According to HSE06, cubic SbTa₃ [Pm-3n, No. 223] has a cell volume of 145.7 Å³ and a number of formula units Z of 2.